Computed values

[DFT-LDA] GaIn3O6 (R3): cell volume (hexagonal axes) = 346.6 Å³, number of formula units Z = 3
[DFT-LDA] ordered Rb0.5K0.5H2N (Pm): cell volume (8 atoms) = 101.3 Å³
[r2SCAN meta-GGA] Y2NbVSe8 (I-4): unit cell volume (24 atoms) = 620.4 Å³, volume per atom = 25.85 Å³
[HSE06 hybrid DFT] Ti2CuAg3 (P-6m2): unit cell volume (Z = 1) = 97.09 Å³
[r2SCAN+rVV10] SiO2(NO2)(NO3) (R-3m): unit cell volume (hexagonal axes) = 1460 Å³, number of formula units Z = 12, volume per atom = 12.17 Å³
[DFT-LDA] Hf5Ir (C2/m): unit cell volume (12 atoms) = 228.6 Å³
[GGA-PBEsol] ordered In0.5Al0.25Ga0.25Sb0.25As0.75 (Cm): cell volume V (16 atoms) = 429.5 Å³
[HSE06 hybrid DFT] Ba4SSe3 (R-3m): unit cell volume (hexagonal axes) = 853.8 Å³, number of atoms in the cell = 24, volume per atom = 35.57 Å³
[r2SCAN+rVV10] BiU2N2 (I4/mmm): unit cell volume = 191.7 Å³, number of atoms in the cell = 10
[PET-OMAD-S (machine-learned potential)] beta-PbO2: volume of the unit cell (Z = 2) = 85.84 Å³
[r2SCAN+rVV10] MgCoTe3 (Pmn2_1): unit-cell volume = 1920 Å³, number of formula units Z = 16, volume per atom = 24.00 Å³
[HSE06 hybrid DFT] PbSi5 (C2/m): unit cell volume = 546.4 Å³, number of atoms in the cell = 24
[r2SCAN meta-GGA] NaTeOF5 (P1): cell volume V = 119.7 Å³, number of formula units Z = 1
[r2SCANh] ZnBe3Se4 (I-42m): conventional cell volume = 294.7 Å³, number of atoms in the cell = 16
[r2SCAN+rVV10] full-Heusler MnRu2Sn (remark: not the ground state): cell volume V (16 atoms) = 236.3 Å³, volume per atom = 14.77 Å³
[r2SCAN meta-GGA] SmLa2O4Cl (P4/mmm): volume of the conventional unit cell = 149.7 Å³, number of formula units Z = 1
[MACE-MPA-0 (machine-learned potential)] B2AsP (P-4m2): cell volume V (Z = 3) = 152.9 Å³, volume per atom = 12.74 Å³
[r2SCAN meta-GGA] Mg2Pd3Zn6 (P-1): cell volume V = 162.4 Å³, number of formula units Z = 1
[r2SCAN meta-GGA] Ti2Au3 (I4/mmm): unit-cell volume = 170.6 Å³, number of atoms in the cell = 10
[r2SCAN meta-GGA] BaSe2Te (P-42_1m): volume of the conventional unit cell (8 atoms) = 243.2 Å³
[rev-vdW-DF2] CsCdTlCl6 (P312): cell volume V (Z = 1) = 305.1 Å³, volume per atom = 33.90 Å³
[HSE06 hybrid DFT] HfNbNiSi3 (Amm2): conventional cell volume (12 atoms) = 182.8 Å³, volume per atom = 15.23 Å³
[r2SCAN meta-GGA] La7Ac (Fm-3m): unit-cell volume (Z = 4) = 1211 Å³, volume per atom = 37.86 Å³
[HSE06 hybrid DFT] MgPtO3 (P6_322): unit cell volume = 114.4 Å³, number of formula units Z = 2
[r2SCAN meta-GGA] YInGa (P3m1) (remark: doubtful: it relaxed to a cell whose proportions differ from the given one's by over 8%): unit-cell volume = 70.62 Å³, number of formula units Z = 1
[rev-vdW-DF2] Ta3In (P4/mmm): unit cell volume (4 atoms) = 75.26 Å³
[PET-OMat-S (machine-learned potential)] wolframite-type ScTaO4 (P2/c): unit cell volume (12 atoms) = 143.5 Å³
[r2SCAN+rVV10] C3H2N6O2 (P2_12_12_1): unit cell volume = 559.5 Å³, number of formula units Z = 4, volume per atom = 10.76 Å³
[r2SCAN meta-GGA] Ba2NbSnO6 (P4/mmm): cell volume = 141.0 Å³, number of atoms in the cell = 10
[GGA-PBE] ordered NiCuAl1.5In0.5 (I4mm): cell volume = 218.6 Å³, number of atoms in the cell = 16
[PET-OMAD-S (machine-learned potential)] GaAlN2 (R3m): unit cell volume (hexagonal axes) = 131.3 Å³, number of formula units Z = 3, volume per atom = 10.94 Å³
[MACE-MPA-0 (machine-learned potential)] Sr2AlNbO6 (P4/mmm): unit cell volume = 125.2 Å³, number of formula units Z = 1